Computed values

crystal  symmetry  case  theory  phonon frequency at which cumulative κ_lat reaches 50% of the total [cm-1]  phonon frequency at which cumulative κ_lat reaches 90% of the total [cm-1]
Ba₂IrO₅  Pnma  600 K  r²SCAN  45  214
ordered W₀.₅Mo₀.₅  Fd3̄m  300 K  r²SCAN  107  162